Simulation summary

C₆H₁₀INO₂ in P1̄ by HSE06+D3(BJ) → volume of the unit cell 400.6 Å³, number of atoms in the cell 40, volume per atom 10.01 Å³
Ca₂AuSn in P4/mmm by OFR2 → volume of the unit cell 100.1 Å³, number of atoms in the cell 4
SnZnSe₂ in I4̄2d by DFT (PBEsol) → volume of the unit cell 392.7 Å³, number of formula units Z 4
InTaS2 in P-6m2 by DFT (PBEsol) → volume of the unit cell 80.92 Å³, number of atoms in the cell 4